- 1T-PdSe2, uniaxial strain ε = +2% along [1-100]: LAK (remark: doubtful: it relaxed to a cell whose proportions differ from the given one's by over 8%) DOS within ~0.2 eV of EF 0.323 states/eV per atom, average Fermi velocity 3.694 10⁵ m/s, energy relative to the unstrained structure 2.236 meV atom⁻¹, applied uniaxial stress (σ > 0 for tension) 1.555 GPa
- Cr2MoSi6 (space group #21), positive charge carriers (holes): r2SCAN + spin-orbit coupling (remark: The undoped crystal's own electrons and holes change the coefficient by 10 μV/K or more up to 10¹⁹ per cm³ at 600 K and up to 10²⁰ at 900 K, and the second set's often at heavier doping and lower temperature too. Those values hang on the gap, and on giving electrons and holes the same relaxation time. HSE06 gives these bands a gap of 1.10 eV) Seebeck coefficient α for a doping density of 1e+18/cm³ at 900 K 88 μV K⁻¹, Seebeck coefficient α for a doping density of 1e+19/cm³ at 900 K 144 μV K⁻¹, Seebeck coefficient α for a doping density of 1e+20/cm³ at 900 K 302 μV K⁻¹, Seebeck coefficient α for a doping density of 1e+21/cm³ at 900 K 174 μV K⁻¹